First-principles data

compound & space group & method & result \\
\hline
SiGe & P3m1 & Tersoff (force field) & volume of the unit cell 212.7 Å³; number of atoms in the cell 10; volume per atom 21.27 Å³ \\
Nb$_{7}$Pt & #123 & r²SCAN & volume of the unit cell 140.7 Å³; number of formula units Z 1; volume per atom 17.59 Å³ \\
CsCoCl$_{4}$ & #22 & r2SCAN+U & volume of the unit cell 968.6 Å³; number of formula units Z 4 \\
CaPdAuAl2 & Fmm2 & r2SCAN-L & volume of the unit cell (20 atoms) 394.6 Å³ \\
Fe$_{3}$MoO$_{6}$ & #206 & r2SCAN+U & volume of the unit cell (Z = 8) 871.2 Å³; volume per atom 10.89 Å³ \\
LiAgSr$_{2}$As$_{2}$ & #115 & r²SCAN & volume of the unit cell (6 atoms) 144.1 Å³ \\
Li$_{2}$NiMnO$_{4}$ & #1 & r2SCAN+U & volume of the unit cell 135.5 Å³; number of atoms in the cell 16 \\
CaHfN2 & P4/nmm & r²SCAN & volume of the unit cell 125.6 Å³; number of formula units Z 2 \\
Mn$_{3}$GeO$_{5}$ & #162 & r2SCAN+U & volume of the unit cell (Z = 2) 260.5 Å³ \\
In$_{2}$AlP$_{2}$As & #119 & GGA-PBEsol & volume of the unit cell (12 atoms) 293.3 Å³ \\
Mn3FeSiAs & Pmm2 & r²SCAN & volume of the unit cell 85.14 Å³; number of atoms in the cell 6 \\
La$_{6}$Ga$_{11}$NbO$_{28}$ & #5 & r²SCAN & volume of the unit cell (92 atoms) 1207 Å³ \\